DFT results

Compound	Symmetry	Theory	Result
Ir2HfSi	Cmcm	r²SCAN	phonon-limited resistivity at 300 K along the best direction in r2SCAN 33.06 μΩ cm
ScZr2B4C	P63/mmc	r²SCAN	phonon-limited resistivity at 300 K along the best direction in r2SCAN 11.64 μΩ cm
Sc2RhIr	Fm-3m	r²SCAN	phonon-limited resistivity at 300 K along the best direction in r2SCAN 4.60 μΩ cm; ratio of the highest to the lowest resistivity by direction in r2SCAN 1.00; phonon-limited resistivity at 77 K by Ziman's formula in r2SCAN 0.64 μΩ cm; rise of the phonon-limited resistivity with temperature at 300 K in r2SCAN 0.376 % per K; Drude lifetime of the electrons at 300 K 74.5 fs; plasma energy in r2SCAN 3.78 eV